Calculated properties

formula, symmetry, method, states at the Fermi level per eV per atom of its element (Ni 3d), states at the Fermi level per eV per atom of its element (P 3p), states at the Fermi level per eV per atom of its element (O 2p)
Ni7(PO4)6, P-1, r²SCAN+U, 0.24, 0.007, 0.31